Simulation summary

| formula | space group | method | remark | result |
|---|---|---|---|---|
| Sr2RhAl | R3m | PET-OMat-S (machine-learned potential) | - | conventional cell volume (hexagonal axes, 12 atoms) 402.7 Å³ |
| WAs2 | P63/mmc | GGA-PBEsol | - | unit cell volume 115.3 Å³; number of formula units Z 2; volume per atom 19.21 Å³ |
| TiBr2 | C2/m | rVV10 | - | volume of the conventional unit cell 288.1 Å³; number of atoms in the cell 12 |
| CdHfN2 | P3m1 | HSE | - | unit cell volume (4 atoms) 54.44 Å³ |
| Ag3Ga2 | Pnma | r²SCAN | - | cell volume V 352.2 Å³; number of formula units Z 4; volume per atom 17.61 Å³ |
| Sr2RuAuSi2 | P-4m2 | GGA-PBEsol | - | cell volume V (6 atoms) 138.9 Å³; volume per atom 23.15 Å³ |
| ScWN3 | R3c | r²SCAN | - | cell volume (hexagonal axes) 346.8 Å³; number of formula units Z 6; volume per atom 11.56 Å³ |
| La5ZnI4 | I4/m | r2SCAN+rVV10 | - | volume of the conventional unit cell (20 atoms) 664.6 Å³ |
| Zn3InAlO6 | R3m | r2SCAN+D3(BJ) | - | conventional cell volume (hexagonal axes, Z = 3) 374.0 Å³ |
| Sr2HfPtO6 | C2/m | MS0 | - | unit cell volume (20 atoms) 258.9 Å³ |
| TaNb3O10 | P1 | MACE-MPA-0 (machine-learned potential) | - | volume of the conventional unit cell 178.0 Å³; number of atoms in the cell 14 |
| MnGaGe | P4/nmm | SevenNet-l3i5 (machine-learned potential) | - | unit cell volume (Z = 2) 91.72 Å³; volume per atom 15.29 Å³ |
| CrNiSe2 | P-31m | N12 | not the ground state | unit cell volume (Z = 3) 182.7 Å³ |
| CuZnFeF6 | P42nm | PBE+U | - | volume of the conventional unit cell 220.0 Å³; number of formula units Z 2; volume per atom 12.22 Å³ |
| PbCdSeTe | R3m | r²SCAN | - | volume of the conventional unit cell (hexagonal axes, Z = 3) 344.1 Å³ |
| CdSnSTe | Amm2 | rev-vdW-DF2 | - | volume of the conventional unit cell (8 atoms) 214.2 Å³ |
| fluorite-type LuH2 | Fm-3m | GGA-PBE | - | unit-cell volume (12 atoms) 126.5 Å³ |
| VCr2P3 | P63/mcm | r²SCAN | - | unit-cell volume (Z = 2) 174.5 Å³ |
| TiTc2Ga | Fm-3m | LDA | - | unit cell volume 220.6 Å³; number of atoms in the cell 16; volume per atom 13.79 Å³ |
| Nb2CoIr3 | R-3m | r²SCAN | doubtful | unit cell volume (hexagonal axes, Z = 3) 273.3 Å³; volume per atom 15.18 Å³ |
| Pb2NbZrO6 | P4/mmm | GGA-PBE | - | unit-cell volume (Z = 1) 141.6 Å³ |
| stannite Cu2HgSnSe4 | I-42m | MACE-MPA-0 (machine-learned potential) | - | unit cell volume 408.7 Å³; number of atoms in the cell 16 |
| AlGaN2 | R-3m | PET-MAD-S 1.6 (machine-learned potential) | - | conventional cell volume (hexagonal axes) 105.4 Å³; number of atoms in the cell 12 |
| rhombohedral KO3I | - | MACE-MPA-0 (machine-learned potential) | - | volume of the unit cell (hexagonal axes, 15 atoms) 288.6 Å³ |